Q: What does DFT-r2SCAN give for FeRhPt6 (space group P4/mmm)?
A: The states at Fermi level with spin-orbit coupling is 1.09 per eV per atom and the cohesive energy with spin-orbit coupling is 5.23 eV/atom.